First-principles data

| Compound | Space group | System | Method | Result |
|---|---|---|---|---|
| Ni2PdSb6 | P-31m, trigonal | Mössbauer hyperfine parameters of 121Sb | DFT (r2SCAN) | antimony isomer shift referenced to InSb -1.08 mm/s; Sb quadrupole interaction eQV_zz -5.54 mm/s; EFG tensor eigenvalue V_zz for Sb 12.6 ×10²¹ V/m²; Sb quadrupolar asymmetry parameter η_Q 0.58 |
| La5Sb2AsN | P4/mmm | 121Sb Mössbauer spectrum | r2SCAN+rVV10 | antimony isomer shift referenced to InSb 1.48 mm/s; Sb quadrupole interaction eQV_zz 0.14 mm/s; EFG tensor eigenvalue V_zz for Sb -0.33 ×10²¹ V/m²; Sb quadrupolar asymmetry parameter η_Q 0.00 |
| Sc3SbTe3 | I4132, cubic | Mössbauer hyperfine parameters of 121Sb | r2SCAN+rVV10 | antimony isomer shift referenced to InSb 1.38 mm/s; Sb quadrupole interaction eQV_zz -0.12 mm/s; EFG tensor eigenvalue V_zz for Sb 0.27 ×10²¹ V/m²; Sb quadrupolar asymmetry parameter η_Q 0.00 |
| RbTi2SbO6 | C2/c, monoclinic | Mössbauer hyperfine parameters of 121Sb | DFT (r2SCAN) | antimony isomer shift referenced to InSb -3.73 mm/s; Sb quadrupole interaction eQV_zz 14.73 mm/s; EFG tensor eigenvalue V_zz for Sb -33.6 ×10²¹ V/m²; Sb quadrupolar asymmetry parameter η_Q 0.16 |
| Ni8Sn2Sb | Immm, orthorhombic | Mössbauer hyperfine parameters of 121Sb | DFT (r2SCAN) | antimony isomer shift referenced to InSb 3.52 mm/s; Sb quadrupole interaction eQV_zz 2.57 mm/s; EFG tensor eigenvalue V_zz for Sb -5.87 ×10²¹ V/m²; Sb quadrupolar asymmetry parameter η_Q 0.35 |
| InSbSe3 | Cmc21, orthorhombic | Mössbauer hyperfine parameters of 121Sb | r2SCAN+rVV10 | antimony isomer shift referenced to InSb -6.63 mm/s; Sb quadrupole interaction eQV_zz 2.19 mm/s; EFG tensor eigenvalue V_zz for Sb -4.99 ×10²¹ V/m²; Sb quadrupolar asymmetry parameter η_Q 0.32 |
| Ca5Rh2Sb | I4/mcm, tetragonal | Mössbauer hyperfine parameters of 121Sb | DFT (r2SCAN) | antimony isomer shift referenced to InSb 1.01 mm/s |
| K3Pu2SbTe6 | C2/m | 121Sb Mössbauer spectrum | r2SCAN+rVV10 | antimony isomer shift referenced to InSb -7.16 mm/s; Sb quadrupole interaction eQV_zz 1.72 mm/s; EFG tensor eigenvalue V_zz for Sb -3.92 ×10²¹ V/m²; Sb quadrupolar asymmetry parameter η_Q 0.20 |